| crystal | space group | method | result |
|---|---|---|---|
| Sr<sub>6</sub>CaHf(BO<sub>3</sub>)<sub>6</sub> | R-3 | r²SCAN | dimensionless Fröhlich coupling strength for electrons 3.94; electron-polaron binding energy E<sub>b</sub> 222 meV; polaron-renormalized electron effective mass 2.3 m_e; mean longitudinal optical phonon energy 53 meV |
| hexagonal lithium potassium sulphate | - | r²SCAN | dimensionless Fröhlich coupling strength for electrons 3.69; electron-polaron binding energy E<sub>b</sub> 193 meV; polaron-renormalized electron effective mass 1.4 m_e; Fröhlich electron-phonon coupling parameter for holes 11.0; mean longitudinal optical phonon energy 50 meV |
| caesium silver bismuth chloride double perovskite | - | r2SCAN+rVV10 and r2SCAN | dimensionless Fröhlich coupling strength for electrons 2.59; electron-polaron binding energy E<sub>b</sub> 57 meV; polaron-renormalized electron effective mass 0.65 m_e; Fröhlich electron-phonon coupling parameter for holes 2.90; hole polaron binding energy 64 meV; hole effective mass including the polaron correction 0.88 m_e |
| La2HfO5 | Pnma | r²SCAN | dimensionless Fröhlich coupling strength for electrons 2.16; electron-polaron binding energy E<sub>b</sub> 140 meV; polaron-renormalized electron effective mass 0.90 m_e; mean longitudinal optical phonon energy 63 meV |
| Ru<sub>2</sub>Ge<sub>3</sub> | Pbcn | r²SCAN | dimensionless Fröhlich coupling strength for electrons 1.15; electron-polaron binding energy E<sub>b</sub> 29 meV; polaron-renormalized electron effective mass 2.6 m_e; Fröhlich electron-phonon coupling parameter for holes 0.361; hole polaron binding energy 9.1 meV; hole effective mass including the polaron correction 0.26 m_e |
| praseodymium metaphosphate (PrP<sub>3</sub>O<sub>9</sub>) | C222<sub>1</sub> | r²SCAN | dimensionless Fröhlich coupling strength for electrons 2.87; electron-polaron binding energy E<sub>b</sub> 179 meV; polaron-renormalized electron effective mass 1.1 m_e; mean longitudinal optical phonon energy 60 meV |
| epsilon-Ag2V4O11 | C2/m | r²SCAN | dimensionless Fröhlich coupling strength for electrons 3.10; electron-polaron binding energy E<sub>b</sub> 185 meV; Fröhlich electron-phonon coupling parameter for holes 3.14; hole polaron binding energy 198 meV |
| La<sub>2</sub>P<sub>3</sub>N<sub>7</sub> | C2/c | r²SCAN | dimensionless Fröhlich coupling strength for electrons 2.16; electron-polaron binding energy E<sub>b</sub> 151 meV; mean longitudinal optical phonon energy 68 meV |
| CsAs<sub>4</sub>F<sub>13</sub> | I-4 | r²SCAN | dimensionless Fröhlich coupling strength for electrons 15.4; Fröhlich electron-phonon coupling parameter for holes 22.6; mean longitudinal optical phonon energy 25 meV |
| BaLaF5 | P4/mmm | r²SCAN | dimensionless Fröhlich coupling strength for electrons 22.1; Fröhlich electron-phonon coupling parameter for holes 13.3; mean longitudinal optical phonon energy 42 meV |
| Cu2WTe4 | P-42m | r2SCAN+rVV10 and r2SCAN | dimensionless Fröhlich coupling strength for electrons 0.262; electron-polaron binding energy E<sub>b</sub> 3.5 meV; polaron-renormalized electron effective mass 1.0 m_e; Fröhlich electron-phonon coupling parameter for holes 0.247; hole polaron binding energy 3.1 meV; hole effective mass including the polaron correction 0.64 m_e |
| CoBO<sub>3</sub> | R-3c | r2SCAN+U | dimensionless Fröhlich coupling strength for electrons 0.830; electron-polaron binding energy E<sub>b</sub> 85 meV; Fröhlich electron-phonon coupling parameter for holes 0.791; hole polaron binding energy 83 meV; mean longitudinal optical phonon energy 102 meV |